Simulation summary

caesium silver antimony chloride double perovskite by PBEsol -> conventional cell volume 1179 Å³, number of formula units Z 4
ZrSi2N4 (space group P21/m) by PET-OMAD-S (machine-learned potential) -> volume of the conventional unit cell 173.4 Å³, number of atoms in the cell 14, volume per atom 12.39 Å³